{"compound": "GeSi₃", "space_group": "P2/m", "method": "optPBE-vdW", "unit cell volume [Å³]": 170.5, "number of atoms in the cell": 8}
{"compound": "HgCaO₂", "space_group": "R3̄m", "method": "r²SCAN+rVV10", "unit cell volume (hexagonal axes) [Å³]": 166.0, "number of formula units Z": 3}
{"compound": "Pb₃Te₂Br₂", "space_group": "P1̄", "method": "PBEsol", "unit cell volume [Å³]": 254.0, "number of formula units Z": 1}
{"compound": "ThBaNa₂Te₄", "space_group": "P2/m", "method": "r²SCAN+rVV10", "unit cell volume (Z = 1) [Å³]": 284.9}
{"compound": "Al₃Cu₂", "space_group": "Immm", "method": "PBEsol", "unit cell volume (10 atoms) [Å³]": 138.2}
{"compound": "RbPbCO₃F", "space_group": "P6̄m2", "method": "r²SCAN", "unit cell volume [Å³]": 120.4, "number of formula units Z": 1}
{"compound": "Mn₂Cd₂O₇", "space_group": "Fd3̄m", "method": "PBEsol", "unit cell volume (Z = 8) [Å³]": 934.3}
{"compound": "Ge2Sn2STe3", "space_group": "P4mm", "method": "PET-OMat-S (machine-learned potential)", "unit cell volume [Å³]": 229.6, "number of formula units Z": 1, "volume per atom [Å³]": 28.70}
{"compound": "Mg₂Cd₃STe₄", "space_group": "R3m", "method": "SevenNet-l3i5 (machine-learned potential)", "unit cell volume (hexagonal axes, 30 atoms) [Å³]": 1001}
{"compound": "Ga₂Cu₂Se₃S", "space_group": "C2", "method": "r²SCAN+rVV10", "unit cell volume (16 atoms) [Å³]": 331.0, "volume per atom [Å³]": 20.69}
{"compound": "SbTeS₄", "space_group": "P2/m", "method": "rev-vdW-DF2", "unit cell volume [Å³]": 144.2, "number of atoms in the cell": 6}
{"compound": "NbW2", "space_group": "I4/mmm", "method": "PBEsol", "unit cell volume (6 atoms) [Å³]": 97.29, "volume per atom [Å³]": 16.22}